Computed values

formula; symmetry; method; permittivity at 633 nm (ε1); permittivity at 633 nm (ε2)
Ce3Ni2Sn7; Cmmm; DFT-r2SCAN; -0.60; 23
Mg3Ag5In; P6_3/mcm; DFT-r2SCAN; -20; 18